r2SCAN+rVV10 run on Fr2CuAmCl6 (space group Fm-3m) finished: DOS at EF = 0.40 per eV per atom, Sommerfeld parameter γ from the bare DOS at EF = 9.4 mJ/(mol K²), mass per unit volume = 5.57 g/cc, formation energy with SOC = -2.046 eV atom⁻¹, density of states at the Fermi energy including spin-orbit interaction = 0.37 per eV per atom
r2SCAN meta-GGA run on amorphous B₁₀W₇₇Zr₁₃ (remark: a learned potential made the glass) finished: electronic density of states at the Fermi energy = 0.64 per eV per atom, unrenormalized Sommerfeld coefficient γ = 1.8 ×10⁻⁴ k_B/K per atom
r2SCAN meta-GGA run on amorphous Ni₅₄P₆Ta₄₀ (remark: a learned potential made the glass; some cells are partly ordered) finished: electronic density of states at the Fermi energy = 0.76 per eV per atom, unrenormalized Sommerfeld coefficient γ = 2.2 ×10⁻⁴ k_B/K per atom
r2SCAN meta-GGA run on amorphous Cu₁₄Ni₄₅P₂₃Si₁₈ (remark: a learned potential made the glass) finished: electronic density of states at the Fermi energy = 0.37 per eV per atom, unrenormalized Sommerfeld coefficient γ = 1.05 ×10⁻⁴ k_B/K per atom
r2SCAN meta-GGA run on amorphous Al₆Si₂₉W₆₅ (remark: a learned potential made the glass; some cells are partly ordered) finished: electronic density of states at the Fermi energy = 0.51 per eV per atom, unrenormalized Sommerfeld coefficient γ = 1.4 ×10⁻⁴ k_B/K per atom
r2SCAN meta-GGA run on amorphous Ca₅₉P₅Ti₁₆Zr₂₀ (remark: a learned potential made the glass; the alloy has partly unmixed) finished: electronic density of states at the Fermi energy = 1.1 per eV per atom, unrenormalized Sommerfeld coefficient γ = 3.1 ×10⁻⁴ k_B/K per atom
r2SCAN meta-GGA run on amorphous W65Si35 (remark: a learned potential made the glass) finished: electronic density of states at the Fermi energy = 0.52 per eV per atom, unrenormalized Sommerfeld coefficient γ = 1.4 ×10⁻⁴ k_B/K per atom
r2SCAN meta-GGA run on amorphous Mo51Y20Zr17Al12 (remark: a learned potential made the glass) finished: electronic density of states at the Fermi energy = 0.84 per eV per atom, unrenormalized Sommerfeld coefficient γ = 2.4 ×10⁻⁴ k_B/K per atom
r2SCAN meta-GGA run on amorphous Ni₀.₆B₀.₄ (remark: a learned potential made the glass) finished: electronic density of states at the Fermi energy = 0.40 per eV per atom, unrenormalized Sommerfeld coefficient γ = 1.13 ×10⁻⁴ k_B/K per atom
r2SCAN meta-GGA run on amorphous B₅N₃₅Ta₁₀Zr₅₀ (remark: a learned potential made the glass; some cells are partly ordered) finished: electronic density of states at the Fermi energy = 0.44 per eV per atom, unrenormalized Sommerfeld coefficient γ = 1.2 ×10⁻⁴ k_B/K per atom
r2SCAN meta-GGA run on amorphous Pd40Cu20Ni20P20 (remark: a learned potential made the glass) finished: electronic density of states at the Fermi energy = 0.42 per eV per atom, unrenormalized Sommerfeld coefficient γ = 1.2 ×10⁻⁴ k_B/K per atom
r2SCAN meta-GGA run on amorphous Ca60Al20Ga20 (remark: a learned potential made the glass) finished: electronic density of states at the Fermi energy = 0.59 per eV per atom, unrenormalized Sommerfeld coefficient γ = 1.7 ×10⁻⁴ k_B/K per atom
r2SCAN meta-GGA run on amorphous B₂₈Mo₇₂ (remark: a learned potential made the glass) finished: electronic density of states at the Fermi energy = 0.57 per eV per atom, unrenormalized Sommerfeld coefficient γ = 1.6 ×10⁻⁴ k_B/K per atom
r2SCAN meta-GGA run on Sm3Rh (space group Pnma) finished: DOS at EF = 0.94 per eV per atom, Sommerfeld parameter γ from the bare DOS at EF = 8.84 mJ/(mol K²), mass per unit volume = 8.07 g/cc, M_tot (excl. 4f) = 0.44 μB per formula unit
r2SCAN+U run on NpCm₂O₆ (space group P3̄m1) finished: DOS at EF = 0.36 per eV per atom, Sommerfeld parameter γ from the bare DOS at EF = 1.01 ×10⁻⁴ k_B/K per atom, mass per unit volume = 11.45 g/cc, total magnetic moment = 15 μB per formula unit, density of states at the Fermi energy including spin-orbit interaction = 0.41 per eV per atom
r2SCAN meta-GGA run on amorphous Al₅N₂₁W₇₄ (remark: a learned potential made the glass) finished: electronic density of states at the Fermi energy = 0.50 per eV per atom, unrenormalized Sommerfeld coefficient γ = 1.4 ×10⁻⁴ k_B/K per atom
r2SCAN meta-GGA run on amorphous W62N38 (remark: a learned potential made the glass) finished: electronic density of states at the Fermi energy = 0.41 per eV per atom, unrenormalized Sommerfeld coefficient γ = 1.17 ×10⁻⁴ k_B/K per atom
r2SCAN meta-GGA run on amorphous Mo₇₄Si₂₆ (remark: a learned potential made the glass) finished: electronic density of states at the Fermi energy = 0.64 per eV per atom, unrenormalized Sommerfeld coefficient γ = 1.8 ×10⁻⁴ k_B/K per atom
r2SCAN meta-GGA run on amorphous W₆₈Zr₃₂ (remark: a learned potential made the glass) finished: electronic density of states at the Fermi energy = 0.79 per eV per atom, unrenormalized Sommerfeld coefficient γ = 2.3 ×10⁻⁴ k_B/K per atom
r2SCAN meta-GGA run on Sm2Pd2In (space group P4/mbm) finished: DOS at EF = 0.54 per eV per atom, Sommerfeld parameter γ from the bare DOS at EF = 6.40 mJ/(mol K²), mass per unit volume = 9.12 g/cc
r2SCAN meta-GGA run on amorphous Mo₇₂Ta₁₂Ti₁₆ (remark: a learned potential made the glass; some cells are partly ordered) finished: electronic density of states at the Fermi energy = 0.87 per eV per atom, unrenormalized Sommerfeld coefficient γ = 2.5 ×10⁻⁴ k_B/K per atom
r2SCAN meta-GGA run on amorphous Zr66Pd21N13 (remark: a learned potential made the glass) finished: electronic density of states at the Fermi energy = 0.79 per eV per atom, unrenormalized Sommerfeld coefficient γ = 2.3 ×10⁻⁴ k_B/K per atom
r2SCAN meta-GGA run on amorphous Al₀.₇₅W₀.₂₅ (remark: a learned potential made the glass; some cells are partly ordered) finished: electronic density of states at the Fermi energy = 0.34 per eV per atom, unrenormalized Sommerfeld coefficient γ = 0.96 ×10⁻⁴ k_B/K per atom
r2SCAN+U run on Cu₆CoO₈ (space group Fm3̄m) finished: DOS at EF = 0.20 per eV per atom, Sommerfeld parameter γ from the bare DOS at EF = 7.2 mJ/(mol K²), mass per unit volume = 5.18 g/cc
r2SCAN+U run on W₂O₅ (space group P2/m) finished: DOS at EF = 0.13 per eV per atom, Sommerfeld parameter γ from the bare DOS at EF = 2.24 mJ/(mol K²), mass per unit volume = 7.89 g/cc, density of states at the Fermi energy including spin-orbit interaction = 0.14 per eV per atom
r2SCAN meta-GGA run on amorphous B₃₃Ni₅₀W₁₇ (remark: a learned potential made the glass) finished: electronic density of states at the Fermi energy = 0.53 per eV per atom, unrenormalized Sommerfeld coefficient γ = 1.6 ×10⁻⁴ k_B/K per atom
r2SCAN meta-GGA run on amorphous N₂₁Ni₃₀W₄₉ (remark: a learned potential made the glass) finished: electronic density of states at the Fermi energy = 0.60 per eV per atom, unrenormalized Sommerfeld coefficient γ = 1.7 ×10⁻⁴ k_B/K per atom
r2SCAN meta-GGA run on Tb2Tl (space group Pmmn) finished: DOS at EF = 0.45 per eV per atom, Sommerfeld parameter γ from the bare DOS at EF = 3.21 mJ/(mol K²), mass per unit volume = 10.25 g/cc, M_tot (excl. 4f) = 0.90 μB per formula unit, formation energy with SOC = -0.430 eV atom⁻¹
r2SCAN+U run on Ce4CI2BrCl2 (space group C2/m) finished: DOS at EF = 0.40 per eV per atom, Sommerfeld parameter γ from the bare DOS at EF = 9.5 mJ/(mol K²), mass per unit volume = 5.15 g/cc, density of states at the Fermi energy including spin-orbit interaction = 0.45 per eV per atom
r2SCAN meta-GGA run on amorphous Ca70Ti30 (remark: a learned potential made the glass; the alloy has partly unmixed) finished: electronic density of states at the Fermi energy = 1.2 per eV per atom, unrenormalized Sommerfeld coefficient γ = 3.5 ×10⁻⁴ k_B/K per atom